Calculated properties

At the r2SCAN meta-GGA level, Cd5ZnS3Te3 (Cm) shows a unit cell volume (Z = 2) of 692.1 Å³.
According to MS2, hexagonal LaBr3 has a volume of the unit cell of 251.8 Å³ and a number of atoms in the cell of 8.
According to AM05, Ti3Sn (Pm-3m) has a unit cell volume (4 atoms) of 69.67 Å³.
At the DFT-LDA level, TlInSe3 (R3m) shows a unit-cell volume (hexagonal axes, 15 atoms) of 363.4 Å³ and a volume per atom of 24.23 Å³.